Computed values

cubic MoPd in Pm-3m by MEAM (force field) -> cell volume V (Z = 1) 30.14 Å³
tetragonal Al<sub>6</sub>LuY in P4/mmm by PET-OMAD-S (machine-learned potential) -> cell volume V (Z = 1) 148.0 Å³
LuAlO3 in R32 by GGA-PBE -> cell volume V (hexagonal axes, Z = 6) 333.9 Å³
tetragonal ordered Pt<sub>2</sub>AuIn<sub>0.5</sub>Ga<sub>0.5</sub> in P4/mmm by PET-MAD-S 1.6 (machine-learned potential) -> cell volume V 260.6 Å³, number of atoms in the cell 16
BeCd4SSe4 in Imm2 by PET-OMat-S (machine-learned potential) -> cell volume V (20 atoms) 524.7 Å³, volume per atom 26.24 Å³
Hf2S3Te in C2/m by r2SCAN+D3(BJ) -> cell volume V 585.8 Å³, number of formula units Z 4, volume per atom 24.41 Å³
cubic CdPt<sub>3</sub> in Pm-3m by r²SCAN -> cell volume V 64.16 Å³, number of atoms in the cell 4
monoclinic As<sub>5</sub>B<sub>6</sub>Sb in Pm by GGA-PBEsol -> cell volume V 171.4 Å³, number of atoms in the cell 12
rhombohedral ordered In<sub>0.6</sub>Al<sub>0.4</sub>Sb in R3m by GGA-PBEsol -> cell volume V (hexagonal axes) 971.0 Å³, number of atoms in the cell 30, volume per atom 32.37 Å³
RbKBa3Hf2O5ClF5 in P4/nmm by r2SCAN+rVV10 -> cell volume V (36 atoms) 630.4 Å³
tetragonal Al<sub>2</sub>PtYZn in I4mm by r²SCAN -> cell volume V 184.5 Å³, number of formula units Z 2, volume per atom 18.45 Å³
monoclinic Si<sub>4</sub>Y<sub>5</sub> in P2<sub>1</sub>/c by r²SCAN -> cell volume V (36 atoms) 846.7 Å³